First-principles data

When Mg2In2Se5 (P-3m1) is calculated with r²SCAN+D3(BJ), the unit cell volume is 229.0 Å³, the number of atoms in the cell is 9 and the volume per atom is 25.44 Å³.
We ran optB86b-vdW on wurtzite cadmium(II) sulfide (No. 186) and found that its volume of the unit cell (Z = 2) is 102.0 Å³ and its volume per atom is 25.49 Å³.
When TiV15 (Pm-3m) is calculated with HSE06 hybrid DFT, the cell volume V (Z = 1) is 212.6 Å³.
When monoclinic stannic chloride (No. 13) is calculated with PBE+D3(BJ), the volume of the unit cell is 269.6 Å³ and the number of formula units Z is 2.
When orthorhombic TaNb2CN2 (No. 38) is calculated with DFT (PBEsol), the unit cell volume (Z = 2) is 130.0 Å³.
We ran r2SCAN meta-GGA on L12 InSc3 and found that its unit-cell volume is 92.64 Å³, its number of atoms in the cell is 4 and its volume per atom is 23.16 Å³.
We ran r2SCAN meta-GGA on monoclinic NbAu2CuTeSe3 (No. 8) and found that its conventional cell volume (Z = 2) is 427.8 Å³ and its volume per atom is 26.74 Å³.
We ran DFT (PBEsol) on cubic RhScLiSb (No. 216) and found that its unit cell volume is 257.2 Å³ and its number of atoms in the cell is 16.
We ran PBE+D3(BJ) on matlockite-type bismuthyl iodide and found that its volume of the conventional unit cell is 146.0 Å³, its number of atoms in the cell is 6 and its volume per atom is 24.33 Å³.
When monoclinic NbTaLa2Se8 (No. 5) is calculated with PET-OMAD-S (machine-learned potential), the unit cell volume is 620.5 Å³, the number of atoms in the cell is 24 and the volume per atom is 25.85 Å³.
We ran HSE06 hybrid DFT on orthorhombic Ga2Au2ZrBa (No. 38) and found that its conventional cell volume is 277.9 Å³ and its number of formula units Z is 2.
When trigonal AlGeP (No. 156) is calculated with HSE06 hybrid DFT, the unit-cell volume (6 atoms) is 128.5 Å³.
We ran revPBE+D3(BJ) on rhombohedral Al2NP (No. 160) and found that its unit cell volume (hexagonal axes, Z = 3) is 173.5 Å³ and its volume per atom is 14.46 Å³.
When KTlOSe (Pmm2) is calculated with PBE+D3, the cell volume V (4 atoms) is 112.1 Å³.
We ran r²SCAN+rVV10 on cubic Hg2NI (No. 227) and found that its cell volume V is 846.1 Å³, its number of atoms in the cell is 32 and its volume per atom is 26.44 Å³.
When orthorhombic AgRe3 (No. 65) is calculated with DFT-LDA, the unit-cell volume is 119.2 Å³ and the number of atoms in the cell is 8.